Simulation summary

Within r²SCAN, LiMnTeO6 in P312 is found to have a N(E_F) with SOC of 0.43 per eV per atom. PaPd6In in P4/mmm was studied in r²SCAN, where its N(E_F) with SOC equals 0.15 per eV per atom. Within r²SCAN, RhYSb2 in P4/nmm, No. 129 is found to have a N(E_F) with SOC of 0.57 per eV per atom. Ir3RhEu2 in R-3m, No. 166 was studied in r²SCAN, where its N(E_F) with SOC equals 1.59 per eV per atom. Au3Pt2Ba8 in C2/m, No. 12 was studied in r²SCAN, where its N(E_F) with SOC equals 0.69 per eV per atom. CuLa4Te3 in Cmmm, No. 65 was studied in r²SCAN+rVV10, where its N(E_F) with SOC equals 0.74 per eV per atom. Ag3Pt2Sc3 in P-62m, No. 189 was studied in r²SCAN, where its N(E_F) with SOC equals 0.72 per eV per atom. Within r²SCAN+rVV10, La5Ge2Bi2 in Cmce is found to have a N(E_F) with SOC of 0.72 per eV per atom. Within r²SCAN, NiTa2B2 in Immm, No. 71 is found to have a N(E_F) with SOC of 0.43 per eV per atom and a cohesive energy with SOC of 7.12 eV per atom. Within r²SCAN, Ga4Ir5V in P4/mmm, No. 123 is found to have a N(E_F) with SOC of 0.34 per eV per atom. MnAu5Ga in Cmcm was studied in r²SCAN, where its N(E_F) with SOC equals 0.31 per eV per atom. Within r²SCAN, Sn6MgCa in P4/mmm, No. 123 is found to have a N(E_F) with SOC of 0.35 per eV per atom. Sn2MnTa6 in P-62m, No. 189 was studied in r²SCAN, where its N(E_F) with SOC equals 0.58 per eV per atom. Sn2PdSr2 in C2/m, No. 12 was studied in r²SCAN, where its N(E_F) with SOC equals 0.48 per eV per atom. PtBaAs2 in Cmcm, No. 63 was studied in r²SCAN, where its N(E_F) with SOC equals 0.32 per eV per atom. Sn3Zn2Sr2 in Cmcm, No. 63 was studied in r²SCAN, where its N(E_F) with SOC equals 0.28 per eV per atom.